| Compound | Symmetry | Theory | Result |
|---|---|---|---|
| Li2Ni3PdGe2 | R3m | r2SCAN | unit cell volume (hexagonal axes, Z = 3) 282.5 Å³; volume per atom 11.77 Å³ |
| ZrSnS3 | Pnma | vdW-DF-cx | unit cell volume (Z = 4) 463.0 Å³ |
| InGaSe2 | Pmm2 | MACE-MPA-0+D3(BJ) (machine-learned potential) | unit cell volume 440.2 Å³; number of formula units Z 4 |
| Th6Tl2C | Fm-3m | r²SCAN+rVV10 | unit cell volume 995.0 Å³; number of atoms in the cell 36; volume per atom 27.64 Å³ |